At the r2SCAN + spin-orbit coupling level, holes in Tl2CdSnTe4 [I-42m] (remark: The undoped crystal's own electrons and holes change the coefficient by 10 μV/K or more up to 10¹⁸ per cm³ at 600 K and up to 10¹⁹ at 900 K, and the second set's often at heavier doping and lower temperature too. Those values, of which some even have their sign reversed, hang on the gap, and on giving electrons and holes the same relaxation time. r2SCAN usually makes a gap too narrow. HSE06 gives these bands a gap of 0.68 eV) shows a (S²σ/τ)_max at T = 300 K subject to abs(S) ≥ 100 μV/K of 3.3 ×10¹⁰ W/(m K² s), a (S²σ/τ)_max at T = 600 K subject to abs(S) ≥ 100 μV/K of 8.2 ×10¹⁰ W/(m K² s) and a (S²σ/τ)_max at T = 900 K subject to abs(S) ≥ 100 μV/K of 16 ×10¹⁰ W/(m K² s).

According to HSE06 + spin-orbit coupling, conduction-band electrons in LiGaSi₂O₆ clinopyroxene [C2/c] has a maximum power factor per unit relaxation time (PF/τ) at 300 K of 2.8 ×10¹⁰ W/(m K² s), a maximum power factor per unit relaxation time (PF/τ) at 600 K of 7.7 ×10¹⁰ W/(m K² s) and a maximum power factor per unit relaxation time (PF/τ) at 900 K of 14 ×10¹⁰ W/(m K² s).

At the HSE06 + spin-orbit coupling level, electrons in Ga2S3 [Imm2] shows a maximum power factor per unit relaxation time (PF/τ) at 300 K of 7.1 ×10¹⁰ W/(m K² s), a maximum power factor per unit relaxation time (PF/τ) at 600 K of 23 ×10¹⁰ W/(m K² s) and a maximum power factor per unit relaxation time (PF/τ) at 900 K of 43 ×10¹⁰ W/(m K² s).

According to r2SCAN + spin-orbit coupling, mobile holes (h⁺) in monoclinic BaMg₂Si₂O₇ [C2/c] (remark: The holes are so heavy that they may hop rather than move in bands, which the calculation assumes) has a maximum power factor per unit relaxation time (PF/τ) at 300 K of 3.8 ×10¹⁰ W/(m K² s).

At the HSE06 + spin-orbit coupling level, mobile holes (h⁺) in monoclinic Mg(ClO₃)₂·2H₂O [P2₁/c] shows a maximum power factor per unit relaxation time (PF/τ) at 300 K of 13 ×10¹⁰ W/(m K² s), a maximum power factor per unit relaxation time (PF/τ) at 600 K of 22 ×10¹⁰ W/(m K² s) and a maximum power factor per unit relaxation time (PF/τ) at 900 K of 22 ×10¹⁰ W/(m K² s).

According to HSE06 + spin-orbit coupling, holes in MgCrO4 [C2/m] (remark: The holes are so heavy that they may hop rather than move in bands, which the calculation assumes) has a maximum power factor per unit relaxation time (PF/τ) at 300 K of 12 ×10¹⁰ W/(m K² s), a maximum power factor per unit relaxation time (PF/τ) at 600 K of 14 ×10¹⁰ W/(m K² s) and a maximum power factor per unit relaxation time (PF/τ) at 900 K of 14 ×10¹⁰ W/(m K² s).